Q: What does r²SCAN give for Mg$_5$Ir$_2$AgIn$_2$ (P4/mbm)?
A: The field gradient Vzz (Ag) is -4.33 ×10²¹ V/m², the field gradient's asymmetry (Ag) is 0.00, the field gradient Vzz (In) is -21.3 ×10²¹ V/m², the field gradient's asymmetry (In) is 0.28, the quadrupole coupling size (In) is 398 MHz and the highest NQR line (In) is 65.9 MHz.

Q: What does r2SCAN+rVV10 give for Si$_3$CCl$_8$ (P$\bar{1}$)?
A: The field gradient Vzz (C) is -0.28 ×10²¹ V/m² and the field gradient's asymmetry (C) is 0.37.

Q: What does r²SCAN give for La$_4$Si$_2$O$_7$Se$_3$ (I4$_1$/amd)?
A: The field gradient Vzz (Si) is -2.73 ×10²¹ V/m² and the field gradient's asymmetry (Si) is 0.90.

Q: What does r²SCAN give for Pt$_7$Ge (Fm$\bar{3}$m)?
A: The field gradient Vzz (Ge) is 0.00 ×10²¹ V/m².